DFT results

DFT (r2SCAN) gives Zn2GaIn3O8 in R-3m, no. 166 a cell volume V (hexagonal axes, 42 atoms) of 511.6 Å³.
r2SCAN+rVV10 gives MnNi2O6 in P-31m, no. 162 a cell volume V of 89.09 Å³, a number of atoms in the cell of 9 and a volume per atom of 9.899 Å³.
DFT (PBEsol) gives HfTiAu2 in P4mm, no. 99 a cell volume V of 70.58 Å³ and a number of atoms in the cell of 4.
DFT-LDA gives Ge2CuS3 in P-3m1, no. 164 a cell volume V of 99.89 Å³, a number of formula units Z of 1 and a volume per atom of 16.65 Å³.
PET-MAD-S 1.6+D3(BJ) (machine-learned potential) gives GaAlSeS in P3m1 a cell volume V of 91.36 Å³ and a number of atoms in the cell of 4.
hybrid DFT (HSE06) gives CsTl2NbTe4 in I-42m, no. 121 a cell volume V (Z = 2) of 661.8 Å³.
r2SCAN+rVV10 predicts that tetragonal potassium azide in I4/mcm, no. 140 has a cell volume V of 252.5 Å³ and a number of formula units Z of 4.
DFT (PBE) gives BaTi6S8 in R-3, no. 148 a cell volume V (hexagonal axes) of 925.6 Å³ and a number of formula units Z of 3.
r2SCAN+U predicts that TaMo2O6 in P42nm has a cell volume V of 213.1 Å³ and a number of atoms in the cell of 18.
SevenNet-l3i5 (machine-learned potential) gives Y6N3S2O in C2/m, no. 12 a cell volume V of 401.1 Å³ and a number of atoms in the cell of 24.
MACE-MPA-0+D3(BJ) (machine-learned potential) gives Al3VO4Cl4 in Fmm2, no. 42 a cell volume V (48 atoms) of 777.5 Å³ and a volume per atom of 16.20 Å³.
DFT (r2SCAN) gives SrMgTiPt2 in I-4m2, no. 119 a cell volume V (Z = 2) of 211.3 Å³.
DFT (r2SCAN) predicts that Mg2Zr2CoPdIn2 in P-4m2, no. 115 has a cell volume V of 148.6 Å³, a number of atoms in the cell of 8 and a volume per atom of 18.57 Å³.
MACE-MPA-0 (machine-learned potential) gives V3Fe3Co2 in P-4m2, no. 115 a cell volume V (8 atoms) of 95.66 Å³.
r2SCAN+U gives vanadium(II) oxide in Cmcm, no. 63 a cell volume V (Z = 4) of 79.84 Å³.
r2SCAN+D4 gives KAuC2 in P42/mmc a cell volume V (8 atoms) of 193.0 Å³ and a volume per atom of 24.13 Å³.
vdW-DF-cx predicts that Ge6As2Te9 in R3m has a cell volume V (hexagonal axes, 51 atoms) of 1514 Å³ and a volume per atom of 29.68 Å³.
r2SCAN+SOC predicts that SnPb2SSeTe in Amm2, no. 38 has a cell volume V (24 atoms) of 721.0 Å³.
MACE-MPA-0 (machine-learned potential) gives TiCo in Pm-3m a cell volume V of 26.54 Å³, a number of formula units Z of 1 and a volume per atom of 13.27 Å³.
DFT (r2SCAN) predicts that Nb4RuMo3 in P4/mmm, no. 123 has a cell volume V (8 atoms) of 131.9 Å³.
hybrid DFT (HSE06) gives Mg4Te3S in Cm, no. 8 a cell volume V (16 atoms) of 489.9 Å³.
SOGGA11 predicts that ZnLaSn in I4/mmm has a cell volume V (Z = 4) of 327.8 Å³.
DFT (r2SCAN) gives KInSbH in P3m1, no. 156 a cell volume V of 112.2 Å³ and a number of formula units Z of 1.
MACE-MPA-0 (machine-learned potential) gives Ru2Sb3 in R-3c, no. 167 a cell volume V (hexagonal axes) of 657.6 Å³, a number of formula units Z of 6 and a volume per atom of 21.92 Å³.